When YSc2InN (P4/mmm) (-0.75% uniaxial strain along [110]) is calculated with HSE06, the lowest ω<sub>opt</sub>(Γ) (< 0 if imaginary) is 113.9 cm-1.
We ran PET-OMAD-S (machine-learned potential) on tetragonal ZnPt<sub>4</sub>Ca<sub>3</sub> (I4/mmm, no. 139) and found that its lowest ω<sub>opt</sub>(Γ) (< 0 if imaginary) is 58.77 cm-1.
We ran r2SCAN on rhombohedral TaAg<sub>3</sub>SSe<sub>3</sub> (R3m, no. 160) (biaxial ε<sub>∥</sub> = -1.5%, (0001) plane) and found that its lowest ω<sub>opt</sub>(Γ) (< 0 if imaginary) is 34.59 cm-1, its mean electronic dielectric constant ε<sub>∞</sub> is 4.933, its directionally averaged long-wavelength refractive index is 2.221 and its birefringence (n<sub>e</sub> − n<sub>o</sub>) is 0.058.
We ran HSE06+D3(BJ) on monoclinic Al<sub>2</sub>InSe<sub>3</sub> (C2/m, no. 12) and found that its lowest ω<sub>opt</sub>(Γ) (< 0 if imaginary) is 49.84 cm-1.
We ran HSE06 on orthorhombic V<sub>5</sub>Sc (Cmmm, no. 65) (at the lattice parameters of ScMo<sub>5</sub>) and found that its lowest ω<sub>opt</sub>(Γ) (< 0 if imaginary) is -127.0 cm-1.
When rhombohedral Be<sub>3</sub>Mg<sub>2</sub>S<sub>2</sub>Se<sub>3</sub> (R3m, no. 160) is calculated with PET-OMAD-S (machine-learned potential), the lowest ω<sub>opt</sub>(Γ) (< 0 if imaginary) is 39.54 cm-1.
When MgIrP (P-6m2) is calculated with SevenNet-l3i5 (machine-learned potential), the lowest ω<sub>opt</sub>(Γ) (< 0 if imaginary) is -82.74 cm-1.
When AlB2-type HfB2 (P6/mmm) (+2.25% biaxial strain in the (10-10) plane, other dimensions held) is calculated with r2SCAN, the lowest ω<sub>opt</sub>(Γ) (< 0 if imaginary) is 407.2 cm-1.